PdIn5S8 (F-43m) was studied in r2SCAN, where its avg. Bader charge (Pd) equals 0.33 e, its avg. Bader charge (In) equals 1.41 e and its avg. Bader charge (S) equals -0.92 e.
Within r2SCAN, K2Na2SiCN4 (Cm) is found to have an electron effective mass of 0.60 m0.